First-principles data

Q: What does derived from HSE06, and from the study of doping limits (r2SCAN, against HSE06's band edges) give for AgBaO5SmSr in Pmc21, orthorhombic?
A: The energy difference between the n-type and p-type doping limits is 0.32 eV.